First-principles data

tetragonal ZrSiO [P4/nmm] was studied in r2SCAN, where its minimum ħω_p over polarizations equals 1.06 eV, its solar absorptance α_s (flat surface) equals 51 %, its plasmonic FOM (−Re ε/Im ε) at 633 nm equals 0.00 and its power reflection coefficient at 633 nm equals 38 %. Within PBE, cubic Cs3KI4 [Pm-3m] is found to have a bulk modulus K of 9 GPa. TiSiO4 [I-4m2] (+2.4% uniaxial strain along [110]) was studied in PET-OMat-S (machine-learned potential), where its average volume per atom equals 10.4 Å³ per atom. Within PBEsol, cubic Laves phase LaAl2 [Fd-3m] is found to have an electron-phonon resistivity at 300 K of 51.1 uOhm cm. Within r2SCAN, KYPd2As2 [P63/mmc] is found to have a magnetization M of 0.00 μB per atom. Within PBE, Ta3Ir15B2 [Cm] is found to have a D_calc of 20.22 g/cc, a decomposition energy (negative if stable) of 42 meV/atom, a cohesive energy of 7.76 eV per atom and a N(E_F) of 0.65 per eV per atom. hexagonal In2GaAlS6 [P-6m2] was studied in PBE, where its softest optical mode frequency at q = 0 (negative if unstable) equals -102.1 cm-1. HfHg [P4/mmm] was studied in r2SCAN, where its D_calc equals 15.28 g/cc, its decomposition energy (negative if stable) equals 35 meV/atom, its cohesive energy equals 3.54 eV per atom and its N(E_F) equals 0.67 per eV per atom. tetragonal La3B12O2 [I4/mmm] was studied in PBE, where its D_calc equals 5.02 g/cc, its cohesive energy equals 6.50 eV per atom and its N(E_F) equals 0.22 per eV per atom. cubic EuTe [F-43m] was studied in r²SCAN+rVV10, where its magnetization M equals 3.50 μB per atom. the orthorhombic IrPtGe (212) surface [Pnma] was studied in r2SCAN, where its workfunction equals 5.08 eV. tetragonal MgMn2Ni4Al [P4/mmm] (double counting: fixed, kelvin: 600) was studied in PBEsol+DMFT at 600 K with a fixed double counting, where its spectral weight on magnetic ions normalised to the total at the poorer edge of the DMFT energy gap, assigned 0 if there is no gap or a broad band sets it equals 0.0 %.